SrYRu2Si2 (space group P4mm) was studied in HSE06, where its unit-cell volume equals 130.0 Å³ and its number of atoms in the cell equals 6.
Within r2SCAN, CsRb2SbF6 (space group R3) is found to have a unit-cell volume (hexagonal axes, 30 atoms) of 646.5 Å³ and a volume per atom of 21.55 Å³.
Within HSE06, Ta₃Sr₃BaNaO₁₂ (space group R-3m, #166) is found to have a unit-cell volume (hexagonal axes) of 815.7 Å³ and a number of atoms in the cell of 60.
AlBa₃As₃ (space group Cmce, #64) was studied in PET-OMAD-S+D3(BJ) (machine-learned potential), where its unit-cell volume (56 atoms) equals 1705 Å³.
Within optB88-vdW, AgB (space group P6₃/mmc, #194) is found to have a unit-cell volume of 52.43 Å³ and a number of formula units Z of 2.
SrNaP (space group P6₃/mmc, #194) was studied in r2SCAN, where its unit-cell volume (6 atoms) equals 151.0 Å³.
Within PET-OMat-S (machine-learned potential), Al₂W₃Ti₃C₄ (space group P-3m1, #164) is found to have a unit-cell volume of 149.6 Å³ and a number of formula units Z of 1.
Within r2SCAN+rVV10, lithium bismuthate (LiBiO₃) (space group Pccn, #56) is found to have a unit-cell volume (Z = 8) of 463.2 Å³.
Within AM05, A15 vanadium-gallium is found to have a unit-cell volume (Z = 2) of 105.2 Å³ and a volume per atom of 13.15 Å³.
Within r2SCAN+U, NaPuMoO₈S (space group I-4, #82) is found to have a unit-cell volume (24 atoms) of 307.0 Å³.
Within CHGNet 0.3.0 (machine-learned potential), Zn₅NiO₆ (space group P3m1, #156) is found to have a unit-cell volume (Z = 1) of 148.9 Å³ and a volume per atom of 12.41 Å³.
YInV2O8 (space group I-4) was studied in r2SCAN+D3(BJ)-ATM, where its unit-cell volume (Z = 2) equals 271.1 Å³.
Within r2SCAN, HgCdS₂ (space group P3m1, #156) is found to have a unit-cell volume of 308.7 Å³ and a number of formula units Z of 3.
SnGeC4 (space group P3m1) was studied in r2SCAN, where its unit-cell volume equals 68.28 Å³ and its number of atoms in the cell equals 6.
Within vdW-DF2, Ti₂Sc₂S₇ (space group C2/m, #12) is found to have a unit-cell volume (22 atoms) of 557.5 Å³.
Within optB88-vdW, Ge₂SSe (space group P2₁/m, #11) is found to have a unit-cell volume of 192.8 Å³ and a number of atoms in the cell of 8.
Within r2SCAN+rVV10, thallium chloride (TlCl) (space group P2₁3, #198) is found to have a unit-cell volume (8 atoms) of 238.8 Å³.
Within PBE, MgZnNI (space group R3m) is found to have a unit-cell volume (hexagonal axes) of 210.7 Å³ and a number of formula units Z of 3.
HfCu2 (space group P6/mmm) was studied in HSE06, where its unit-cell volume (3 atoms) equals 45.53 Å³.
Within r2SCAN, C₂SiGe₅ (space group Pm, #6) is found to have a unit-cell volume of 132.9 Å³, a number of formula units Z of 1 and a volume per atom of 16.62 Å³.
PbHfO3 (space group Pnma) was studied in PBE, where its unit-cell volume (20 atoms) equals 282.3 Å³.
YInO2S (space group P4mm) was studied in r2SCAN, where its unit-cell volume (Z = 1) equals 88.81 Å³ and its volume per atom equals 17.76 Å³.
Within HSE06, AlIrZrSr (space group F-43m, #216) is found to have a unit-cell volume of 308.1 Å³, a number of formula units Z of 4 and a volume per atom of 19.26 Å³.
FeSc₃Y₃P₂ (space group Amm2, #38) was studied in LDA, where its unit-cell volume equals 353.0 Å³, its number of atoms in the cell equals 18 and its volume per atom equals 19.61 Å³.